Computed values

## GaGe3Sb3TeTi4 in P4/nmm, #129
r2SCAN results
cell volume V: 455.3 Å³
number of formula units Z: 2

## L12 GaNi3
SevenNet-0 (machine-learned potential) results
unit-cell volume (4 atoms): 45.75 Å³

## AsCdPSi in I2_12_12_1, #24
PBEsol results
unit-cell volume (16 atoms): 355.5 Å³
volume per atom: 22.22 Å³

## IRaSi in I-4, #82
r2SCAN results
conventional cell volume (24 atoms): 1093 Å³

## CHf4N in Imma, #74
r2SCAN results
volume of the conventional unit cell (Z = 4): 380.6 Å³
volume per atom: 15.86 Å³

## C13H14N2O3S in P-1, #2
r2SCAN+rVV10 results
cell volume: 617.8 Å³
number of atoms in the cell: 66

## Al2CHf4N in P-3m1, #164
PET-OMat-S (machine-learned potential) results
unit-cell volume (Z = 1): 130.2 Å³

## GaInO7Zn4 in P6_3/mmc, #194
r2SCAN results
conventional cell volume (26 atoms): 305.8 Å³
volume per atom: 11.76 Å³